Computed values

* ErAl2Ge2 in P-3m1: r²SCAN Ge quadrupolar coupling constant C$_Q$ (absolute value) 8.59 MHz, highest ν$_{NQR}$(Ge) 1.43 MHz
* MnSbTe2I in C2/m: r2SCAN+rVV10 I quadrupolar coupling constant C$_Q$ (absolute value) 282 MHz, highest ν$_{NQR}$(I) 82.3 MHz
* RbLaW$_2$O$_8$ (rubidium lanthanum tungstate) in C2/m, monoclinic: r²SCAN La quadrupolar coupling constant C$_Q$ (absolute value) 25.3 MHz, highest ν$_{NQR}$(La) 4.90 MHz
* Bi$_2$La$_6$AsSe$_3$ in C2/m, monoclinic: r2SCAN+rVV10 As quadrupolar coupling constant C$_Q$ (absolute value) 10.0 MHz, highest ν$_{NQR}$(As) 5.05 MHz
* Pt$_9$VMg$_2$ in P4/mmm, tetragonal: r²SCAN V quadrupolar coupling constant C$_Q$ (absolute value) 0.762 MHz, highest ν$_{NQR}$(V) 0.163 MHz
* Ba$_2$CoAs$_2$O$_8$ in P$\bar{1}$, triclinic: r2SCAN+U Co quadrupolar coupling constant C$_Q$ (absolute value) 98.9 MHz, highest ν$_{NQR}$(Co) 20.4 MHz, V$_{zz}$ at the As nucleus -3.90 ×10²¹ V/m², η of the EFG at As 0.83, As quadrupolar coupling constant C$_Q$ (absolute value) 29.3 MHz, highest ν$_{NQR}$(As) 16.3 MHz
* C$_{16}$H$_{12}$ClNO$_3$ in P$\bar{1}$, triclinic: r2SCAN+rVV10 Cl quadrupolar coupling constant C$_Q$ (absolute value) 68.0 MHz, highest ν$_{NQR}$(Cl) 34.2 MHz
* CoLaAsN in P4/nmm, tetragonal: r²SCAN Co quadrupolar coupling constant C$_Q$ (absolute value) 25.9 MHz, highest ν$_{NQR}$(Co) 5.55 MHz, V$_{zz}$ at the As nucleus 15.6 ×10²¹ V/m², η of the EFG at As 0.00, As quadrupolar coupling constant C$_Q$ (absolute value) 118 MHz, highest ν$_{NQR}$(As) 58.8 MHz